Calculated properties

tetragonal ordered Hf0.5Ti0.5N (P4/mmm) / PET-OMat-S (machine-learned potential) / volume of the unit cell (4 atoms): 43.12 Å³
cubic Ba2 Hf1 O6 Zr1 (Fm-3m) / MS2 / unit cell volume: 583.0 Å³ / number of atoms in the cell: 40
orthorhombic Ca2 Ir1 Sm1 (Cmcm) / hybrid DFT (HSE06) / unit cell volume: 500.6 Å³ / number of atoms in the cell: 16
Sc2InN3 (I4/mmm) / DFT-PBE / unit cell volume (Z = 2): 144.9 Å³ / volume per atom: 12.07 Å³
La3Ge (I4/mmm) / PET-OMAD-S (machine-learned potential) / unit cell volume (8 atoms): 220.7 Å³
orthorhombic Ir2 Mg3 O24 Pt3 Ru4 (Immm) / DFT (r2SCAN) / volume of the conventional unit cell (72 atoms): 764.6 Å³
tetragonal Ge3 In1 Ir4 Y2 (P-4m2) / hybrid DFT (HSE06) / volume of the conventional unit cell: 183.1 Å³ / number of atoms in the cell: 10
B32 lithium aluminide / DFT-PBE / unit-cell volume: 256.8 Å³ / number of atoms in the cell: 16
monoclinic Al3 As1 S1 Se2 (Cm) / r2SCAN+rVV10 / cell volume (Z = 2): 331.0 Å³
tetragonal C2 N3 Ti5 (I4/mmm) / GFN1-xTB (tight binding) / unit cell volume: 189.1 Å³ / number of atoms in the cell: 20 / volume per atom: 9.455 Å³
BaAuAlGe2 (I4mm) / DFT (r2SCAN) / unit cell volume (Z = 2): 227.1 Å³
rhombohedral Ta1 V1 Zr2 (R-3m) / DFT-PBEsol (remark: not the ground state) / conventional cell volume (hexagonal axes, Z = 3): 224.7 Å³ / volume per atom: 18.73 Å³
monoclinic Ag1 Br5 Hg2 (Cm) / r2SCAN+rVV10 / unit cell volume (16 atoms): 482.1 Å³ / volume per atom: 30.13 Å³
cubic copper vanadium telluride (Cu3VTe4) (P-43m) / r2SCANh / cell volume: 207.0 Å³ / number of formula units Z: 1
trigonal Ge2 I24 Mn13 (P-31c) / r2SCAN+U+rVV10 / conventional cell volume (Z = 2): 2613 Å³
orthorhombic Fe1 Mn2 Rh3 Zr6 (Cmmm) / DFT-PBEsol (remark: doubtful: it relaxed to a cell whose proportions differ from the given one's by over 8%) / unit cell volume: 390.8 Å³ / number of atoms in the cell: 24